r²SCAN predicts that Al2Mo3O8 [P6_3mc, #186] (spin-paired calculation) has a calculated density of 5.84 g/cm³ and a cohesive energy (E_coh) of 6.01 eV/atom.
r²SCAN gives FeCoGe2 [R3m, #160] a calculated density of 7.03 g/cm³, a decomposition energy (negative if stable) of 87 meV per atom, a cohesive energy (E_coh) of 4.32 eV/atom and a D(EF) of 0.26 per eV per atom.
PBEsol predicts that CeNiAs2 [P4/nmm, #129] has a calculated density of 7.925 g/cm³, an average distance from each atom to its closest neighbor of 2.625 Å, a lattice parameter a of 3.926 Å, a cell length c of 9.480 Å and an average Ni-site bond length (8 nearest neighbors) of 2.576 Å.
PBEsol gives TiNiSi2 [P4/mmm, #123] a calculated density of 5.434 g/cm³, an average distance from each atom to its closest neighbor of 2.571 Å, a lattice parameter a of 3.771 Å, a cell length c of 3.496 Å and an average Ni-site bond length (12 nearest neighbors) of 2.603 Å.
r²SCAN predicts that ZrTe4 [I41/amd] has a calculated density of 6.37 g/cm³, a decomposition energy (negative if stable) of 215 meV per atom, a cohesive energy (E_coh) of 3.42 eV/atom and a D(EF) of 0.61 per eV per atom.
r²SCAN predicts that orthorhombic magnesium silicon nitride [Pna2_1, #33] has a calculated density of 3.16 g/cm³, a decomposition energy (negative if stable) of -216 meV per atom and a cohesive energy (E_coh) of 5.36 eV/atom. When MgSiN2 (Pna21) is measured, the density is 3140 kg/m³ (ceramic, 300 K).
r²SCAN+rVV10 predicts that CaSnN2 [Fdd2, #43] has a calculated density of 5.32 g/cm³ and a cohesive energy (E_coh) of 4.44 eV/atom.
r²SCAN predicts that Fe5Pt [Cmmm, #65] has a calculated density of 10.47 g/cm³, a decomposition energy (negative if stable) of -6 meV per atom, a cohesive energy (E_coh) of 4.99 eV/atom and a D(EF) of 0.38 per eV per atom.
r²SCAN predicts that Ta7Ru16Al9 [P4/mmm, #123] has a calculated density of 11.30 g/cm³, a decomposition energy (negative if stable) of 2 meV per atom, a cohesive energy (E_coh) of 6.72 eV/atom and a D(EF) of 0.20 per eV per atom.
r²SCAN predicts that SrCu2GeS4 [Pmn2_1, #31] (remark: elastically unstable) has a calculated density of 4.06 g/cm³. Measurements on SrCu2GeS4 (trigonal) find a density of 4 g/cm³ (directly measured density).
r²SCAN predicts that Ho2CuB8O16 [Pbam] has a calculated density of 4.65 g/cm³.
PBEsol predicts that MnFePtNi [Pmmm, #47] has a calculated density of 12.41 g/cm³, an average distance from each atom to its closest neighbor of 2.581 Å, a lattice parameter a of 3.639 Å, a lattice parameter b of 3.659 Å, a cell length c of 3.663 Å and an average Fe-site bond length (12 nearest neighbors) of 2.584 Å.